Simulation summary

Formula; Space group; Functional; Result
Ti3ZnIn; C2/m; DFT-r2SCAN; "mean Bader charge (Ti) 0.72 e; mean Bader charge (Zn) -1.00 e; mean Bader charge (In) -1.17 e"
BiCuZrS₄; Imma, #74; DFT-r2SCAN; "mean Bader charge (Bi) 1.37 e; mean Bader charge (Cu) 0.62 e; mean Bader charge (Zr) 2.15 e; mean Bader charge (S) -1.04 e"
AgAl₅S₈; F-43m, #216; DFT-r2SCAN; "mean Bader charge (Ag) 0.42 e; mean Bader charge (Al) 2.35 e; mean Bader charge (S) -1.52 e"
NiCrTe₄; C2/m, #12; r²SCAN+rVV10; "mean Bader charge (Ni) 0.12 e; mean Bader charge (Cr) 0.92 e; mean Bader charge (Te) -0.26 e"